DFT results

With r²SCAN, we obtain for Ga on Al's site next to Si on Al's site in wurtzite AlN (P63mc) a lowest energy found relative to the nearest pair (charge +1, 4.37 Å apart) of 0.02 eV.